{"formula": "C6H15ClN4O2", "sg": "P1", "xc": "r²SCAN+rVV10", "energy above hull [meV/atom]": 85, "cohesive energy [eV/atom]": 4.27, "density [g/cm³]": 1.50}
{"formula": "IrSi3P3", "sg": "P21", "xc": "r²SCAN", "energy above hull [meV/atom]": 31, "cohesive energy [eV/atom]": 4.97, "density [g/cm³]": 5.26, "formation energy with spin-orbit coupling [eV/atom]": -0.497}